DFT results

| crystal | symmetry | theory | remark | result |
|---|---|---|---|---|
| F8 Lu1 U1 | P-42m | r2SCAN+U | the magnetic order is undecided | total spin moment 1.0 μB/formula unit |
| Au8 F48 Ru1 Sb7 | P-1 | r2SCAN+rVV10 | the magnetic order is undecided | total spin moment 3.00 μB per formula unit |
| B2 Co2 U1 | I4/mmm | GGA-PBEsol | - | magnetic moment 0.00 μB per formula unit |
| Nb1 Se1 Ta1 | P4/nmm | r2SCAN+rVV10 | - | magnetic moment 0.00 μB per formula unit |
| As3 Li1 Mg1 Sr3 | Pm | r²SCAN | - | net magnetic moment 0.00 μB per formula unit |
| La5 N2 O14 Y1 | Cmmm | r²SCAN | - | net moment 0.00 μB per formula unit |
| Ga1 Y2 | Pnma | r²SCAN | - | magnetic moment 1.03 μB/formula unit |
| La2 O4 P1 Th1 | P2/m | r²SCAN | - | total magnetic moment 0.00 μB/formula unit |
| KNaV2N4 | P21/m | r2SCAN+rVV10 | - | net magnetic moment 0.00 μB per formula unit |
| YMgNi4 | F-43m | r²SCAN | the magnetic order is undecided | net moment per formula unit 0.47 μB |
| Os1 Re2 Ti1 | Cmcm | r²SCAN | - | magnetic moment 0.00 μB/formula unit |
| Ag1 Bi1 Sr1 | P63mc | GGA-PBE | - | net magnetic moment 0.00 μB/formula unit |
| Li2 Ni1 O7 V2 | P21 | r²SCAN | another spin order may be lower | net moment 1.99 μB per formula unit |
| Ce1 In1 Pd2 | Fm-3m | optPBE-vdW | another spin order may be lower | net moment 0.68 μB per formula unit |
| Ag1 F9 Mn1 Tl4 | Pmc21 | PBE+U | another spin order may be lower | magnetic moment 3.0 μB per formula unit |
| Ca3 O1 Zn1 | R-3c | r2SCAN+rVV10 | - | total spin moment 0.00 μB per formula unit |
| Co2 Sc1 Si2 | I4/mmm | r²SCAN | - | net moment 0.00 μB per formula unit |
| As1 Cd1 Na1 | P4/nmm | r²SCAN | - | net magnetic moment 0.00 μB per formula unit |
| MnGe | P213 | GGA-PBEsol | other calculations of this phase find no net moment | total magnetic moment per formula unit 1.85 μB |
| Be4 Hf1 O6 | I-42m | r²SCAN | - | magnetic moment per formula unit 0.00 μB |
| Ba15SnTe8O40 | P1 | r2SCANh | - | magnetic moment 0.00 μB/formula unit |
| Nb1 Ti3 Zr1 | C2/m | r²SCAN | - | net moment per formula unit 0.00 μB |
| Eu2 F2 S3 Zn2 | I-4m2 | GGA-PBE | - | magnetic moment 13.99 μB/formula unit |
| C15 ScIr2 | Fd-3m | GGA-PBE | - | magnetic moment 0.00 μB/formula unit |
| Ir3 Zn8 | C2/m | r²SCAN | - | total spin moment 0.00 μB/formula unit |
| Ge1 Mg2 O9 Ta2 | R3c | HSE | - | net magnetic moment 0.00 μB/formula unit |
| Fe1 Ni1 S4 | P21/c | r²SCAN | - | magnetic moment 0.00 μB/formula unit |
| Hf1 V1 | P-6m2 | vdW-DF-cx | another spin order may be lower | total magnetic moment 1.09 μB per formula unit |
| B16 Fe1 Mn3 | P2/m | r²SCAN | - | magnetic moment per formula unit 0.63 μB |
| Fe1 Mn1 Ni3 Pd2 Pt1 | Pm | r²SCAN | another spin order may be lower | total spin moment 10.03 μB per formula unit |
| Ba1 K2 P6 | P6/mmm | r2SCAN+rVV10 | - | net moment 0.00 μB/formula unit |
| Mn1 N2 S2 | P-3m1 | TASK | another spin order may be lower | total spin moment 3.0 μB per formula unit |